Calculated properties

[r²SCAN] Sc-Nb-Zn compound ScNb2Zn6 (No. 191) (remark: doubtful): resistivity at 300 K = 65.7 μΩ cm